DFT results

tetragonal W$_{4}$Co$_{2}$O$_{11}$Te$_{2}$ (space group I4/mmm, No. 139) was studied in DFT-r2SCAN, where its unit cell volume (Z = 2) equals 603.1 Å³ and its volume per atom equals 15.87 Å³.
Within DFT-r2SCAN, Ga6O (space group R-3m) is found to have a unit-cell volume (hexagonal axes) of 857.0 Å³ and a number of formula units Z of 6.
monoclinic Pb$_{7}$O$_{7}$BBr$_{3}$ (space group C2/c, No. 15) was studied in optB86b-vdW, where its unit cell volume (Z = 8) equals 3089 Å³.
rhombohedral ThB$_{2}$N (space group R$\bar{3}$m, No. 166) was studied in DFT-PBEsol, where its cell volume (hexagonal axes) equals 421.6 Å³, its number of atoms in the cell equals 36 and its volume per atom equals 11.71 Å³.
Within AM05, half-Heusler SnNiHf is found to have a unit cell volume (Z = 4) of 219.6 Å³.
orthorhombic perovskite VScO$_{3}$ was studied in MACE-MPA-0 (machine-learned potential), where its conventional cell volume (Z = 4) equals 215.7 Å³.
Cu4Rh2NiAl7 (space group C2/m) was studied in DFT-PBEsol, where its volume of the conventional unit cell equals 358.6 Å³ and its number of formula units Z equals 2.
Within DFT-r2SCAN, RbAuTe (space group Pmma) is found to have a unit cell volume (Z = 2) of 222.4 Å³.
HgZnSnSeS3 (space group P1) was studied in DFT-PBEsol, where its cell volume equals 171.7 Å³ and its number of atoms in the cell equals 7.
AgGa2BiTe2 (space group I-4m2) was studied in DFT (LDA), where its unit cell volume (12 atoms) equals 353.2 Å³ and its volume per atom equals 29.43 Å³.
Within DFT-HSE06, CaBiO2Cl (space group P21/m) is found to have a volume of the conventional unit cell of 200.1 Å³, a number of formula units Z of 2 and a volume per atom of 20.01 Å³.
tetragonal CuCdY (space group I4mm, No. 107) was studied in HSE12s, where its volume of the unit cell (6 atoms) equals 128.7 Å³ and its volume per atom equals 21.45 Å³.
Within PET-OMat-S (machine-learned potential), hexagonal TiCo$_{6}$SiGe$_{5}$ (space group P6mm, No. 183) is found to have a unit-cell volume (Z = 1) of 166.2 Å³ and a volume per atom of 12.78 Å³.
rhombohedral AgBa$_{2}$RbBr$_{6}$ (space group R3, No. 146) was studied in DFT-r2SCAN, where its unit cell volume (hexagonal axes) equals 1197 Å³ and its number of formula units Z equals 3.
Within optB86b-vdW, trigonal Bi$_{2}$LaLi$_{2}$Ag (space group P$\bar{3}$m1, No. 164) is found to have a volume of the unit cell of 144.0 Å³ and a number of formula units Z of 1.
hexagonal NbTe (space group P6$_{3}$/mmc, No. 194) was studied in DFT-PBEsol, where its unit cell volume (Z = 2) equals 83.53 Å³.